Computed values

According to MS-B86bl, Be2Ti [P6/mmm] has an atomic volume of 12 Å³/atom. At the r2SCAN meta-GGA level, rhombohedral Mg<sub>3</sub>Rh<sub>3</sub>Sn [R3m, rhombohedral] shows an atomic volume of 17 Å³/atom. At the r2SCAN meta-GGA level, rhombohedral MnPt<sub>4</sub>Al<sub>3</sub> [R-3m, rhombohedral] shows an atomic volume of 15 Å³/atom. At the r2SCAN meta-GGA level, ScZrGe2 [Amm2] shows an atomic volume of 19 Å³/atom. According to r2SCAN meta-GGA, trigonal EuBe<sub>2</sub>P<sub>2</sub> [P-3m1, trigonal] has an atomic volume of 17 Å³/atom. At the DFT (PBEsol) level, AlCrRh4Ga2 [P4/mmm] shows an atomic volume of 13 Å³/atom. At the r2SCAN meta-GGA level, orthorhombic HgGe<sub>6</sub>SiSbAs [Imm2, orthorhombic] shows an atomic volume of 25 Å³/atom. At the vdW-DF3-opt2 level, Ir3Ge7-type molybdenum antimonide shows an atomic volume of 22 Å³/atom. According to N12, monoclinic CsVBr<sub>6</sub> [C2/m, monoclinic] has an atomic volume of 38 Å³/atom. According to r2SCAN meta-GGA, Li4AlAsO6 [C2] has an atomic volume of 8 Å³/atom. According to r2SCAN meta-GGA, LaSc3Ga4 [Pmma] has an atomic volume of 21 Å³/atom. According to r2SCAN meta-GGA, monoclinic ScMgAu<sub>4</sub> [C2/m, monoclinic] has an atomic volume of 18 Å³/atom.